Simulation summary

YSH [P6₃/mmc, #194], (112̄0) biaxial strain, ε = +2% / DFT-HSE06 / V/N: 15.5 Å3/atom